Computed values

[r²SCAN] CuNiPt₂ in P4/mmm: V/N = 13.3 A^3/atom
[r²SCAN] BLaNRu in P4/nmm: V/N = 14.0 A^3/atom
[r2SCAN+U] BCu₂₃Lu₂₄O₇₂ in P1̄: V/N = 10.9 A^3/atom
[PET-OMAD-S (machine-learned potential)] CdPbSn₂Te₄ in Cmmm: V/N = 30.4 A^3/atom
[PET-OMat-S (machine-learned potential)] HfRuZr in I4mm: V/N = 18.9 A^3/atom
[r²SCAN] Al₉Ca₃Pd₂ in Immm: V/N = 19.3 A^3/atom
[r²SCAN] LiO₂₄P₆SbSn₃ in R3: V/N = 13.1 A^3/atom
[GGA-PBEsol] IrCo2PdGa4 in C2: V/N = 12.9 A^3/atom
[r2SCAN+U] MnO₄Sb in I4₁md: V/N = 11.0 A^3/atom
[r²SCAN] Ag₃Au₃Pt₂ in Pmmm: V/N = 16.8 A^3/atom
[CHGNet 0.3.0 (machine-learned potential)] AlAsIn₃P₂Sb in Ima2, -2% isotropic strain within the (001) plane: V/N = 27.2 A^3/atom
[r2SCAN+U] H₃Li₄O₁₆P₄V₂ in P1: V/N = 10.1 A^3/atom